Computed values

## HfTiSbAs (space group P63mc)
DFT (r2SCAN) results
elastic constant (C11): 174 GPa
elastic constant (C12): 73.2 GPa
elastic constant (C13): 89.0 GPa
elastic constant (C33): 187 GPa
elastic constant (C44): 110 GPa

## Sc4ZrO (space group C2/c, No. 15)
DFT (r2SCAN) results
volume: 19.9 Å³/atom

## Rb3K2UO6 (space group C2/m, No. 12)
DFT (r2SCAN) results
distance to the next valence band of its spin: 0.00 eV

## Cs2Co3ScF12 (space group P-1, No. 2)
r2SCAN+U shifted to the HSE06 gap results
refractive index at 589 nm (at 36° from c): 1.52
refractive index at 589 nm (nearly perpendicular to the ac plane): 1.53
refractive index at 589 nm (at 6° from a): 1.71